DFT results

| crystal | case | functional | remark | highest stable charge state [e] | most negative stable charge state [e] |
|---|---|---|---|---|---|
| hexagonal GaN | defect pair of substitutional carbon on the nitrogen site and a nitrogen vacancy defect | HSE06 | shallow levels aren't counted | 2 | 0 |